Simulation summary

Rb2UO2Cl4·2H2O (1-10) surface in P-1, O termination above H
functional: r²SCAN
surface energy: 0.15 J/m²

Pr2S2Te in I4/mmm
functional: HSE
net magnetic moment: 0.80 μB per atom